Se impurity in Al28Ga16B4N48 strained by −1% by HSE (32% exact exchange) -> energy over the unstrained binaries 181 meV per cation